Calculated properties

ordered CuIn0.4Ga0.5Al0.1S2 (space group I-4, #82), light: 638, lifetime: 1, gap: HSE06, bands: semilocal
functional: HSE06, with r2SCAN's spin-orbit correction
theoretical absorber band gap in the cell: 1.81 eV